1. Cu2LiSb in #139: DFT-r2SCAN root-mean-square Fermi velocity 7.87 10⁵ m/s, plasma frequency along a 3.33 eV, plasma frequency along b 3.33 eV, plasma frequency along c 3.67 eV
2. C10H10N2NaO4ReS2 in #2: r²SCAN+rVV10 mean Bader basin volume (S) 27.0 Å³
3. Y7C3OI6 in #51: r²SCAN+rVV10 states at the Fermi level 0.24 per eV per atom
4. Ta5Nb5Rh2 in C2/m: DFT-r2SCAN mean Bader basin volume (Ta) 17.4 Å³, mean Bader basin volume (Nb) 16.0 Å³, mean Bader basin volume (Rh) 19.9 Å³